DFT results

Mg2SiTe4 (space group I-42m, No. 121) / GGA-PBEsol / elastic tensor component C33 24.06 GPa / elastic tensor component C44 14.40 GPa / Voigt-Reuss-Hill Poisson ratio ν_VRH 0.334 / longitudinal sound speed in the polycrystalline material 2.869 km/s / S-wave velocity of the polycrystalline material 1.431 km/s / Debye temperature ΘD from the average sound velocity 148.2 K
RbTi2(PO4)3 (space group R-3c) / PBE+D3 / elastic tensor component C33 222 GPa / elastic tensor component C44 79.8 GPa / elastic tensor component C66 48.2 GPa
AsAt3 (space group R-3, No. 148) / vdW-DF2 / elastic tensor component C33 10.39 GPa / elastic tensor component C44 4.36 GPa / Voigt-Reuss-Hill Poisson ratio ν_VRH 0.247
CuYTe2 (space group P-3m1, No. 164) / AM05+U / elastic tensor component C33 115.6 GPa / elastic tensor component C44 28.63 GPa / Voigt-Reuss-Hill Poisson ratio ν_VRH 0.302 / longitudinal sound speed in the polycrystalline material 3.704 km/s / S-wave velocity of the polycrystalline material 1.971 km/s / Debye temperature ΘD from the average sound velocity 224.4 K
Re2C (space group P6_3/mmc, No. 194) / BEEF-vdW / elastic tensor component C33 926 GPa / elastic tensor component C44 248 GPa / elastic tensor component C66 250 GPa
L12 Cu3Au (space group Pm-3m) / SCAN / elastic tensor component C33 210 GPa / elastic tensor component C44 76.8 GPa / elastic tensor component C66 76.8 GPa; vs observed: C44 = 66.3 GPa (fcc, single crystal, ordered)
ordered Cd0.8Mg0.2S0.8Te0.2 (space group I-4m2, No. 119) / GGA-PBEsol / elastic tensor component C33 62.46 GPa / elastic tensor component C44 22.41 GPa / Voigt-Reuss-Hill Poisson ratio ν_VRH 0.366 / longitudinal sound speed in the polycrystalline material 4.060 km/s / S-wave velocity of the polycrystalline material 1.865 km/s / Debye temperature ΘD from the average sound velocity 211.4 K
MgAl2O4 spinel (space group Fd-3m) / B3LYP / elastic tensor component C33 279 GPa / elastic tensor component C44 155 GPa / elastic tensor component C66 155 GPa; vs observed: C44 = 154.8 GPa (spinel, 293 K)